First-principles data

rhombohedral CdAlSbS (#160), missing S atom (v(S)), in the growth limit that most favours this defect
functional: r²SCAN+rVV10 with HSE06 band edges
defect formation energy of the +2 charge state for EF at the valence band edge: 1.49 eV
defect formation energy of the +1 charge state for EF at the valence band edge: 1.78 eV
defect formation energy of the 0 charge state for EF at the valence band edge: 1.48 eV
defect formation energy of the -1 charge state for EF at the valence band edge: 2.50 eV
defect formation energy of the -2 charge state for EF at the valence band edge: 3.63 eV

Cd5TeS4 (I-4m2), Cd vacancy, site 4e at 0 0 0.19, in the growth that favours it most
functional: r²SCAN+rVV10 with HSE06 band edges
remark: further charges may be stable
defect formation energy of the +3 charge state for EF at the valence band edge: 1.89 eV
defect formation energy of the +2 charge state for EF at the valence band edge: 1.50 eV
defect formation energy of the -1 charge state for EF at the valence band edge: 1.83 eV
defect formation energy of the -2 charge state for EF at the valence band edge: 3.05 eV

tetragonal Na5Pr4Si4O16F (#82), substitutional Zr impurity at the Pr site (Zr(Pr)), in the growth limit that most favours this defect
functional: r²SCAN with HSE06 band edges
remark: further charges may be stable
defect formation energy of the +1 charge state for EF at the valence band edge: -3.40 eV
defect formation energy of the 0 charge state for EF at the valence band edge: 1.91 eV
defect formation energy of the -1 charge state for EF at the valence band edge: 8.55 eV

orthorhombic HgPbP14 (#62), substitutional O impurity at the P site (O(P)), Wyckoff position 8d at (0.14, 0.05, 0.14), chemical potential limit that minimizes the defect formation energy
functional: r²SCAN with HSE06 band edges
defect formation energy of the +1 charge state for EF at the valence band edge: 0.51 eV
defect formation energy of the 0 charge state for EF at the valence band edge: 2.43 eV
defect formation energy of the -1 charge state for EF at the valence band edge: 3.48 eV

Ba2SrAs4 (Fdd2), As vacancy, site 16b at 0.09 0.33 1.0, in the growth that favours it most
functional: r²SCAN+rVV10 with HSE06 band edges
remark: further charges may be stable
defect formation energy of the +2 charge state for EF at the valence band edge: 0.60 eV
defect formation energy of the +1 charge state for EF at the valence band edge: 0.31 eV
defect formation energy of the 0 charge state for EF at the valence band edge: 1.47 eV

monoclinic SbO2F (#9), missing O atom (v(O)), Wyckoff 4a, (x, y, z) = (0.07, 0.08, 0.75), μi fixed by the compound's decomposition products
functional: r²SCAN with HSE06 band edges
remark: further charges may be stable
defect formation energy of the +2 charge state for EF at the valence band edge: -1.75 eV
defect formation energy of the +1 charge state for EF at the valence band edge: 0.58 eV
defect formation energy of the 0 charge state for EF at the valence band edge: 2.43 eV
defect formation energy of the -1 charge state for EF at the valence band edge: 5.85 eV
defect formation energy of the -2 charge state for EF at the valence band edge: 9.57 eV

NbOF3 (Cmcm), Cl on O's site, in the growth that favours it most
functional: r²SCAN+rVV10 with HSE06 band edges
remark: further charges may be stable
defect formation energy of the +1 charge state for EF at the valence band edge: -2.27 eV

NaVO2F2 (P21), F vacancy, site 2a at 0.36 0.5 0.24, in the growth that favours it most
functional: r²SCAN with HSE06 band edges
remark: further charges may be stable
defect formation energy of the +1 charge state for EF at the valence band edge: -2.03 eV
defect formation energy of the 0 charge state for EF at the valence band edge: 0.47 eV